## Ti4N5 (titanium nitride) (#12)
DFT (r2SCAN) results
unit cell volume: 186.0 Å³
number of formula units Z: 2

## C5H5AuClOP (#43)
r2SCAN+rVV10 results
unit cell volume: 2753 Å³
number of atoms in the cell: 224
volume per atom: 12.29 Å³

## intermetallic Mg2Rh (#139)
DFT (r2SCAN) results
unit cell volume: 101.6 Å³
number of formula units Z: 2

## intermetallic ScMn4Ga8 (#139)
DFT (r2SCAN) results
unit cell volume (Z = 2): 392.9 Å³

## LiPdP (lithium palladium phosphide) (#216)
hybrid DFT (HSE06) results
unit cell volume: 175.8 Å³
number of atoms in the cell: 12

## NaBC (#194)
r2SCAN+D3(BJ)-ATM results
unit cell volume (6 atoms): 56.14 Å³

## L21 ScCo2Sn
vdW-DF-C09 results
unit cell volume (16 atoms): 230.4 Å³

## Cr2(SO4)3 (#148)
MS2 results
unit cell volume (hexagonal axes): 1265 Å³
number of formula units Z: 6

## CsLuCdTe3 (cesium lutetium cadmium telluride) (#63)
r2SCAN+rVV10 results
unit cell volume: 866.4 Å³
number of formula units Z: 4

## intermetallic CaCu2Sn2 (#12)
MACE-MPA-0 (machine-learned potential) results
unit cell volume: 218.0 Å³
number of atoms in the cell: 10
volume per atom: 21.80 Å³

## alpha-MoSi2 (#139)
DFT-LDA results
unit cell volume (Z = 2): 78.32 Å³

## RbCaICl2 (Cmcm)
DFT (r2SCAN) results
unit cell volume (Z = 4): 679.8 Å³

## Cs2ZnF5 (cesium zinc fluoride) (#123)
DFT-LDA results
unit cell volume: 154.2 Å³
number of atoms in the cell: 8
volume per atom: 19.27 Å³

## Cs2Pd3Se4 (cesium palladium selenide) (#69)
DFT (PBEsol) results
unit cell volume (36 atoms): 1012 Å³
volume per atom: 28.10 Å³

## Eu2RuN2H2 (I4/mmm)
DFT (r2SCAN) results
unit cell volume: 166.9 Å³
number of formula units Z: 2

## intermetallic CoNi3Al4 (#166)
CHGNet 0.3.0 (machine-learned potential) results
unit cell volume (hexagonal axes): 285.9 Å³
number of atoms in the cell: 24

## ordered W0.5Mo0.5Al5 (#149)
HISS results
unit cell volume (12 atoms): 179.9 Å³
volume per atom: 14.99 Å³

## TiRh2Ge (titanium rhodium germanide) (#139)
HISS results
unit cell volume: 110.0 Å³
number of formula units Z: 2
volume per atom: 13.75 Å³

## intermetallic Y3Hg2Ga (#123)
DFT (PBEsol) results
unit cell volume (Z = 1): 142.6 Å³

## Na3MgP (sodium magnesium phosphide) (#129)
DFT (r2SCAN) results
unit cell volume: 278.5 Å³
number of formula units Z: 2
volume per atom: 27.85 Å³

## Tl3Sc3Te2Se4 (#12)
DFT (r2SCAN) results
unit cell volume: 675.1 Å³
number of formula units Z: 2

## NaMnAs (P4/nmm)
PET-OMat-S (machine-learned potential) results
remark: not the ground state
unit cell volume: 111.7 Å³
number of atoms in the cell: 6

## LaIrGe2 (lanthanum iridium germanide) (#63)
DFT (r2SCAN) results
unit cell volume (16 atoms): 333.8 Å³

## MgGa2SiN4 (#25)
DFT-LDA results
unit cell volume (8 atoms): 87.07 Å³